Computed values

Crystal & Space group & Theory & Remark & Result \\
\hline
LaNiIn$_4$ & Cmcm, #63 & r2SCAN & - & conventional cell volume (Z = 4) 551.5 Å³ \\
InGa$_{15}$N$_{16}$ & I-43m, #217 & r2SCAN & - & conventional cell volume 743.0 Å³; number of formula units Z 2; volume per atom 11.61 Å³ \\
Ru$_2$In$_3$Pb & Fmmm, #69 & r2SCAN & - & conventional cell volume (24 atoms) 518.3 Å³ \\
SrCa2Al & P4mm & SevenNet-0 (machine-learned potential) & - & conventional cell volume 148.9 Å³; number of atoms in the cell 4; volume per atom 37.23 Å³ \\
HfSnS3 & Pnma & r2SCAN+rVV10 & - & conventional cell volume 473.6 Å³; number of formula units Z 4; volume per atom 23.68 Å³ \\
La$_2$CdCuSi$_2$ & P-6m2, #187 & HSE06 & - & conventional cell volume 139.6 Å³; number of atoms in the cell 6 \\
Na$_2$NiSn$_3$O$_8$ & R3m, #160 & HSE06 & - & conventional cell volume (hexagonal axes, Z = 3) 589.3 Å³ \\
GaBNAs & P-6m2, #187 & r2SCAN+D4 & - & conventional cell volume (Z = 1) 64.62 Å³ \\
MgBeO$_2$ & Cm, #8 & PBE & - & conventional cell volume (16 atoms) 151.2 Å³ \\
MgPd$_2$Ag & P4/mmm, #123 & HSE06 & - & conventional cell volume (4 atoms) 63.90 Å³ \\
Ba$_5$Ga$_5$Ge & P-6m2, #187 & N12 & - & conventional cell volume 319.6 Å³; number of atoms in the cell 11 \\
Mn$_2$Rh$_3$Sb & P-3m1, #164 & r2SCAN & - & conventional cell volume (6 atoms) 90.05 Å³ \\
NaLuO$_2$ & P6$_3$/mmc, #194 & PET-OMAD-S (machine-learned potential) & - & conventional cell volume 103.3 Å³; number of formula units Z 2; volume per atom 12.91 Å³ \\
YScInN$_3$ & Imm2, #44 & r2SCAN & - & conventional cell volume 155.6 Å³; number of formula units Z 2 \\
Cr$_2$ZnGe & Pmmn, #59 & r2SCAN & - & conventional cell volume 116.8 Å³; number of atoms in the cell 8 \\
monoclinic HfO$_2$ & - & r2SCAN+U & - & conventional cell volume 138.5 Å³; number of atoms in the cell 12 \\
PbO & Imm2, #44 & MACE-MPA-0 (machine-learned potential) & - & conventional cell volume 270.1 Å³; number of atoms in the cell 12 \\
La$_4$Ni$_3$B$_6$ & R-3m, #166 & PBE & - & conventional cell volume (hexagonal axes, Z = 3) 583.8 Å³ \\
AgI$_2$Br$_4$ & P1, #1 & r2SCAN+rVV10 & - & conventional cell volume 225.7 Å³; number of formula units Z 1 \\
Y3FeMg5 & P-62m & HSE06 & not the ground state & conventional cell volume 229.0 Å³; number of formula units Z 1 \\
MnGa2O4 & Imma & r2SCAN & - & conventional cell volume 297.9 Å³; number of atoms in the cell 28 \\
IrI2Cl & C2/m & r2SCAN+rVV10 & - & conventional cell volume (16 atoms) 478.6 Å³ \\
GaB$_3$As$_4$ & P-43m, #215 & LDA & - & conventional cell volume 123.2 Å³; number of formula units Z 1; volume per atom 15.40 Å³ \\
GaSb & P4/mmm, #123 & PET-MAD-S 1.6 (machine-learned potential) & - & conventional cell volume (Z = 3) 144.2 Å³ \\